Calculations on SrGe2 [P-3m1] with G₀W₀@HSE06 with spin-orbit coupling yield an E_inv (G0W0, negative for inverted bands) of -1.58 eV, an energy margin of the class assignment at the G0W0 level of 1.20 eV and a lasting inversion energy E_inv at the G_0W_0 level of -1.20 eV.